First-principles data

Pt7Al [Fm-3m], +1% uniaxial strain along [111] | DFT (PBEsol) | strain energy E$_s$: 1.093 meV atom⁻¹ | axial stress under uniaxial loading (tensile positive): 2.402 GPa